Simulation summary

compound  space group  system  functional  remark  result
monoclinic SrBiF5  C2/c  n-type conduction  r²SCAN+SOC  -  Seebeck coefficient at 300 K and a carrier concentration of 1e+18 cm⁻³ -707 uV/K; Seebeck coefficient at 300 K and a carrier concentration of 1e+19 cm⁻³ -509 uV/K; Seebeck coefficient at 300 K and a carrier concentration of 1e+20 cm⁻³ -310 uV/K; Seebeck coefficient at 300 K and a carrier concentration of 1e+21 cm⁻³ -117 uV/K
orthorhombic ordered In1.5Al0.5F3  Fmmm  p-type carriers  HSE06+SOC  -  Seebeck coefficient at 300 K and a carrier concentration of 1e+18 cm⁻³ 548 uV/K; Seebeck coefficient at 300 K and a carrier concentration of 1e+19 cm⁻³ 351 uV/K; Seebeck coefficient at 300 K and a carrier concentration of 1e+20 cm⁻³ 164 uV/K; Seebeck coefficient at 300 K and a carrier concentration of 1e+21 cm⁻³ 32 uV/K
monoclinic Zr3Pd4As4  Pm  p-type carriers  HSE06+SOC  -  Seebeck coefficient at 300 K and a carrier concentration of 1e+18 cm⁻³ -3 uV/K; Seebeck coefficient at 300 K and a carrier concentration of 1e+19 cm⁻³ -3 uV/K; Seebeck coefficient at 300 K and a carrier concentration of 1e+20 cm⁻³ -2 uV/K; Seebeck coefficient at 300 K and a carrier concentration of 1e+21 cm⁻³ 21 uV/K
triclinic Ca5Ge3O11  P-1  n-type conduction  HSE06+SOC  -  Seebeck coefficient at 300 K and a carrier concentration of 1e+18 cm⁻³ -393 uV/K; Seebeck coefficient at 300 K and a carrier concentration of 1e+19 cm⁻³ -204 uV/K; Seebeck coefficient at 300 K and a carrier concentration of 1e+20 cm⁻³ -65 uV/K
orthorhombic DyAlO3  -  n-type conduction  DFT-HSE06  -  Seebeck coefficient at 300 K and a carrier concentration of 1e+18 cm⁻³ -608 uV/K; Seebeck coefficient at 300 K and a carrier concentration of 1e+19 cm⁻³ -410 uV/K; Seebeck coefficient at 300 K and a carrier concentration of 1e+20 cm⁻³ -214 uV/K; Seebeck coefficient at 300 K and a carrier concentration of 1e+21 cm⁻³ -55 uV/K
monoclinic ordered MgSnAs1.5P0.5  C2  p-type carriers  r²SCAN+SOC  -  Seebeck coefficient at 300 K and a carrier concentration of 1e+18 cm⁻³ 447 uV/K; Seebeck coefficient at 300 K and a carrier concentration of 1e+19 cm⁻³ 264 uV/K; Seebeck coefficient at 300 K and a carrier concentration of 1e+20 cm⁻³ 132 uV/K; Seebeck coefficient at 300 K and a carrier concentration of 1e+21 cm⁻³ 54 uV/K
trigonal Li3TbBi2  P-3m1  n-type conduction  DFT-HSE06  -  Seebeck coefficient at 300 K and a carrier concentration of 1e+18 cm⁻³ 1 uV/K; Seebeck coefficient at 300 K and a carrier concentration of 1e+19 cm⁻³ -116 uV/K; Seebeck coefficient at 300 K and a carrier concentration of 1e+20 cm⁻³ -119 uV/K; Seebeck coefficient at 300 K and a carrier concentration of 1e+21 cm⁻³ -47 uV/K
CuAuGa2S4  I-4  holes  HSE06+SOC  -  Seebeck coefficient at 300 K and a carrier concentration of 1e+18 cm⁻³ 546 uV/K; Seebeck coefficient at 300 K and a carrier concentration of 1e+19 cm⁻³ 354 uV/K; Seebeck coefficient at 300 K and a carrier concentration of 1e+20 cm⁻³ 189 uV/K; Seebeck coefficient at 300 K and a carrier concentration of 1e+21 cm⁻³ 80 uV/K
Na3B3O4(OH)4  Cc  electrons  HSE06+SOC  -  Seebeck coefficient at 300 K and a carrier concentration of 1e+18 cm⁻³ -417 uV/K; Seebeck coefficient at 300 K and a carrier concentration of 1e+19 cm⁻³ -225 uV/K; Seebeck coefficient at 300 K and a carrier concentration of 1e+20 cm⁻³ -75 uV/K
layered LiNbO2  -  p-type carriers  r²SCAN+SOC  -  Seebeck coefficient at 300 K and a carrier concentration of 1e+18 cm⁻³ 465 uV/K; Seebeck coefficient at 300 K and a carrier concentration of 1e+19 cm⁻³ 271 uV/K; Seebeck coefficient at 300 K and a carrier concentration of 1e+20 cm⁻³ 106 uV/K; Seebeck coefficient at 300 K and a carrier concentration of 1e+21 cm⁻³ 27 uV/K
monoclinic CuInSeS  Cc  n-type conduction  r²SCAN+SOC  The undoped crystal's own electrons and holes change the coefficient by 10 μV/K or more up to 10¹⁸ per cm³ at 600 K and up to 10¹⁹ at 900 K, and the second set's often at heavier doping and lower temperature too. Those values hang on the gap, and on giving electrons and holes the same relaxation time. r2SCAN usually makes a gap too narrow. HSE06 gives these bands a gap of 1.00 eV  Seebeck coefficient at 300 K and a carrier concentration of 1e+18 cm⁻³ -167 uV/K; Seebeck coefficient at 300 K and a carrier concentration of 1e+19 cm⁻³ -59 uV/K
LiCa2C3H  P4/mbm  holes  HSE06+SOC  -  Seebeck coefficient at 300 K and a carrier concentration of 1e+18 cm⁻³ 387 uV/K; Seebeck coefficient at 300 K and a carrier concentration of 1e+19 cm⁻³ 198 uV/K; Seebeck coefficient at 300 K and a carrier concentration of 1e+20 cm⁻³ 63 uV/K
rhombohedral NaHoSe2  R-3m  p-type carriers  r²SCAN+SOC  -  Seebeck coefficient at 300 K and a carrier concentration of 1e+18 cm⁻³ 450 uV/K; Seebeck coefficient at 300 K and a carrier concentration of 1e+19 cm⁻³ 260 uV/K; Seebeck coefficient at 300 K and a carrier concentration of 1e+20 cm⁻³ 120 uV/K; Seebeck coefficient at 300 K and a carrier concentration of 1e+21 cm⁻³ 44 uV/K
monoclinic Cu2CdSnSeS3  Cm  n-type conduction  HSE06+SOC  -  Seebeck coefficient at 300 K and a carrier concentration of 1e+18 cm⁻³ -239 uV/K; Seebeck coefficient at 300 K and a carrier concentration of 1e+19 cm⁻³ -88 uV/K; Seebeck coefficient at 300 K and a carrier concentration of 1e+20 cm⁻³ -26 uV/K
orthorhombic-I HfO2  Pbca  electrons  HSE06+SOC  -  Seebeck coefficient at 300 K and a carrier concentration of 1e+18 cm⁻³ -639 uV/K; Seebeck coefficient at 300 K and a carrier concentration of 1e+19 cm⁻³ -441 uV/K; Seebeck coefficient at 300 K and a carrier concentration of 1e+20 cm⁻³ -246 uV/K; Seebeck coefficient at 300 K and a carrier concentration of 1e+21 cm⁻³ -80 uV/K
cubic CdPo  F-43m  p-type carriers  HSE06+SOC  -  Seebeck coefficient at 300 K and a carrier concentration of 1e+18 cm⁻³ -32 uV/K; Seebeck coefficient at 300 K and a carrier concentration of 1e+19 cm⁻³ 149 uV/K; Seebeck coefficient at 300 K and a carrier concentration of 1e+20 cm⁻³ 80 uV/K
orthorhombic V2O5  Pnma  p-type carriers  r²SCAN+SOC  -  Seebeck coefficient at 300 K and a carrier concentration of 1e+18 cm⁻³ 746 uV/K; Seebeck coefficient at 300 K and a carrier concentration of 1e+19 cm⁻³ 547 uV/K; Seebeck coefficient at 300 K and a carrier concentration of 1e+20 cm⁻³ 350 uV/K; Seebeck coefficient at 300 K and a carrier concentration of 1e+21 cm⁻³ 159 uV/K
In2O3  Pbca  holes  r²SCAN+SOC  The holes are so heavy that they may hop rather than move in bands, which the calculation assumes  Seebeck coefficient at 300 K and a carrier concentration of 1e+18 cm⁻³ 834 uV/K; Seebeck coefficient at 300 K and a carrier concentration of 1e+19 cm⁻³ 636 uV/K; Seebeck coefficient at 300 K and a carrier concentration of 1e+20 cm⁻³ 438 uV/K; Seebeck coefficient at 300 K and a carrier concentration of 1e+21 cm⁻³ 239 uV/K
ZrBr  R-3m  electrons  r²SCAN+SOC  The undoped crystal's own electrons and holes change the coefficient by 10 μV/K or more up to 10²¹ per cm³ at 300 K, up to 10²¹ at 600 K and up to 10²¹ at 900 K, and the second set's often at heavier doping and lower temperature too. Those values, of which some even have their sign reversed, hang on the gap, and on giving electrons and holes the same relaxation time. r2SCAN usually makes a gap too narrow. HSE06 gives these bands a gap of 0.13 eV  Seebeck coefficient at 300 K and a carrier concentration of 1e+20 cm⁻³ -63 uV/K; Seebeck coefficient at 300 K and a carrier concentration of 1e+21 cm⁻³ -148 uV/K
rhombohedral Cu3NbTe3S  R3m  n-type conduction  r²SCAN+SOC  The undoped crystal's own electrons and holes change the coefficient by 10 μV/K or more up to 10¹⁸ per cm³ at 900 K, and the second set's often at heavier doping and lower temperature too. Those values hang on the gap, and on giving electrons and holes the same relaxation time. r2SCAN usually makes a gap too narrow. HSE06 gives these bands a gap of 1.39 eV  Seebeck coefficient at 300 K and a carrier concentration of 1e+18 cm⁻³ -605 uV/K; Seebeck coefficient at 300 K and a carrier concentration of 1e+19 cm⁻³ -407 uV/K; Seebeck coefficient at 300 K and a carrier concentration of 1e+20 cm⁻³ -216 uV/K; Seebeck coefficient at 300 K and a carrier concentration of 1e+21 cm⁻³ -67 uV/K
orthorhombic ZnAlON  Pca21  n-type conduction  r²SCAN+SOC  -  Seebeck coefficient at 300 K and a carrier concentration of 1e+18 cm⁻³ -332 uV/K; Seebeck coefficient at 300 K and a carrier concentration of 1e+19 cm⁻³ -151 uV/K; Seebeck coefficient at 300 K and a carrier concentration of 1e+20 cm⁻³ -42 uV/K
orthorhombic MgTeO3  Pnma  n-type conduction  HSE06+SOC  -  Seebeck coefficient at 300 K and a carrier concentration of 1e+18 cm⁻³ -662 uV/K; Seebeck coefficient at 300 K and a carrier concentration of 1e+19 cm⁻³ -464 uV/K; Seebeck coefficient at 300 K and a carrier concentration of 1e+20 cm⁻³ -270 uV/K; Seebeck coefficient at 300 K and a carrier concentration of 1e+21 cm⁻³ -96 uV/K
monoclinic Bi2Hg3S2Cl8  C2/m  p-type carriers  r²SCAN+SOC  -  Seebeck coefficient at 300 K and a carrier concentration of 1e+18 cm⁻³ 667 uV/K; Seebeck coefficient at 300 K and a carrier concentration of 1e+19 cm⁻³ 469 uV/K; Seebeck coefficient at 300 K and a carrier concentration of 1e+20 cm⁻³ 271 uV/K; Seebeck coefficient at 300 K and a carrier concentration of 1e+21 cm⁻³ 82 uV/K